Calculated properties

Ta2V0.75Co0.25O6 (P42/mnm), configurationally random alloy by r2SCAN+U → mean sizes of spin moments in atomic spheres (V) 2.14 μB, mean sizes of spin moments in atomic spheres (Co) 2.63 μB